DFT results

non-crystalline In–Si–O (29 at.% In, 9.2 at.% Si and 61.8 at.% O); r²SCAN+rVV10 (remark: a learned potential made the glass); density: 5.86 g/cm3
AuNCO (space group Pm); rev-vdW-DF2; density: 6.837 g/cm3; average nearest-neighbour interatomic distance: 1.421 Å; lattice constant a: 3.506 Å; b: 6.172 Å; lattice parameter c: 5.365 Å; lattice angle β of the conventional cell: 90.17 deg
AgCo2La6 (space group Immm); DFT-r2SCAN; density: 6.87 g/cm3
Zn3Cu2Se5 (space group R3m); DFT-r2SCAN; density: 5.51 g/cm3; energy relative to competing phases: 27 meV/atom; cohesive energy: 3.05 eV per atom; DOS(E_F): 0.38 per eV per atom
TaZn2Y2N5 (space group P1); DFT-r2SCAN; density: 6.94 g/cm3; energy relative to competing phases: 40 meV/atom; cohesive energy: 5.47 eV per atom
Ni2SeO3F2 (space group Pnma); r²SCAN+U; density: 5.03 g/cm3; energy relative to competing phases: -32 meV/atom
BiInF4 (space group I41/amd); DFT-r2SCAN; density: 6.43 g/cm3
Zn6PdNiRh4 (space group I4/mmm); DFT-r2SCAN; density: 10.16 g/cm3; average nearest-neighbour interatomic distance: 2.569 Å; lattice constant a: 4.226 Å; lattice parameter c: 17.74 Å; mean nearest-neighbour (NN) distance of palladium for a coordination number of 8: 2.572 Å; mean nearest-neighbour (NN) distance of nickel for a coordination number of 8: 2.572 Å
Ni3Sb (space group I4/mmm); DFT-r2SCAN; density: 9.81 g/cm3; cohesive energy: 4.20 eV per atom; DOS(E_F): 0.355 per eV per atom
PtCu7O6 (space group C2/m); r²SCAN+U; density: 7.09 g/cm3; energy relative to competing phases: 41 meV/atom
a-ZrCuNi (atomic ratio Zr:Cu:Ni = 47:30:23); DFT-r2SCAN (remark: a learned potential made the glass); density: 7.511 g/cm3; ⟨CN⟩: 11.997; average nearest-neighbor bond length: 2.867 Å; formation energy E_f: -0.172 eV per atom
non-crystalline Sn–Zn–Ge–O (18.3 at.% Sn, 14.1 at.% Zn, 5.7 at.% Ge and 62 at.% O); r²SCAN+rVV10 (remark: a learned potential made the glass); density: 6.09 g/cm3
Ba2TiVO6 (space group I41/amd); DFT-r2SCAN; density: 6.21 g/cm3; energy relative to competing phases: 45 meV/atom; cohesive energy: 6.22 eV per atom
UAuFrSe3 (space group Cmcm); r²SCAN+rVV10; density: 8.16 g/cm3; formation enthalpy with spin-orbit coupling: -1.238 eV per atom
Lu5Si9N17 (space group P-42m); DFT-r2SCAN; density: 5.96 g/cm3; energy relative to competing phases: 76 meV/atom; cohesive energy: 6.14 eV per atom
CoSi2Bi (space group P-3m1), treated as non-magnetic; r²SCAN+rVV10; density: 7.37 g/cm3; cohesive energy: 4.52 eV per atom; DOS(E_F): 0.242 per eV per atom